Calculated properties

r2SCAN+U predicts that La2CoTiO6 [P21/c] has an absolute value of the nuclear quadrupole coupling constant of cobalt of 106 MHz, a Co NQR frequency ν_NQR (highest line) of 22.5 MHz, a V_zz at the Ti nucleus of -0.55 ×10²¹ V/m², a Ti quadrupolar asymmetry parameter η_Q of 0.89, an absolute value of the nuclear quadrupole coupling constant of titanium of 3.29 MHz and a Ti NQR frequency ν_NQR (highest line) of 0.646 MHz.

DFT (r2SCAN) predicts that NbVAl2 [No. 139] has an absolute value of the nuclear quadrupole coupling constant of vanadium of 4.99 MHz, a V NQR frequency ν_NQR (highest line) of 1.07 MHz, a V_zz at the Al nucleus of -2.47 ×10²¹ V/m², an Al quadrupolar asymmetry parameter η_Q of 0.01, an absolute value of the nuclear quadrupole coupling constant of aluminum of 8.76 MHz and an Al NQR frequency ν_NQR (highest line) of 2.63 MHz.